DFT results

According to r²SCAN, Zn2Lu2O5 in P6_3/mmc has a net spin moment of 0.0 μB/atom.
At the r²SCAN level, Ru2MgSr3O9 in P2_1/c shows a net spin moment of 0.0 μB/atom.
At the r²SCAN level, Mg2Pd6Pt in P42/mnm (remark: the magnetic order is undecided) shows a net spin moment of 0.1 μB/atom.
At the r²SCAN level, Mo9Se11 in P6_3/m shows a net spin moment of 0.0 μB/atom.
At the AK13 level, C32H22CuN8O4S4 in P1 (pressure: 4 GPa) shows a net spin moment of 0.0 μB/atom.
According to r²SCAN, Pt8Mn in I4/mmm has a net spin moment of 0.6 μB/atom.
At the TM level, TiKCl3 in P6_3/mmc (remark: doubtful) shows a net spin moment of 0.2 μB/atom.
At the r²SCAN+U level, NiBO2 in I-42d shows a net spin moment of 0.2 μB/atom.
At the r²SCAN level, RhMn2Cr in P4/mmm shows a net spin moment of 1.3 μB/atom.
At the r²SCAN level, AuPd14Ge in Amm2 shows a net spin moment of 0.2 μB/atom.
At the r²SCAN level, AuPd3Ca2 in R-3m shows a net spin moment of 0.0 μB/atom.
According to r²SCAN+D4, germanium monosulfide in R-3m has a net spin moment of 0.0 μB/atom.
At the r²SCAN+U+rVV10 level, Cr2(CO3)3 in P-3c1 shows a net spin moment of 0.0 μB/atom.
At the r²SCAN+rVV10 level, AmNaCs2I6 in Fm-3m shows a net spin moment of 0.6 μB/atom.
At the HSE06 level, Cu2PtFe (110) in P4mm (9.5 Å thick film) shows a net spin moment of 0.9 μB/atom.
According to r²SCAN+rVV10, InGdSe2 in R-3m has a net spin moment of 0.0 μB/atom.
According to r²SCAN, Au2Zn2CuAgSi2Te8 in P2 has a net spin moment of 0.0 μB/atom.
At the r²SCAN+rVV10 level, Cu2CaKCl6 in P-1 shows a net spin moment of 0.1 μB/atom.
At the r²SCAN+rVV10 level, YAuPb in F-43m shows a net spin moment of 0.0 μB/atom.
At the OFR2 level, CoRh3 in Pm-3m shows a net spin moment of 0.7 μB/atom.
According to r²SCAN, NbFePb2O6 in Fm-3m (uniaxially strained by +0.8% along [110]) (remark: not the ground state) has a net spin moment of 0.5 μB/atom.
At the r²SCAN level, NbTa4Ti5Cu5O25 in C2/m shows a net spin moment of 0.0 μB/atom.
At the r²SCAN+U+rVV10 level, CoCl2·H2O in Pna2_1 shows a net spin moment of 0.0 μB/atom.
According to r²SCAN, molybdenum tribromide in R-3c (remark: not the ground state; doubtful: two programs disagree under PBEsol) has a net spin moment of 0.8 μB/atom.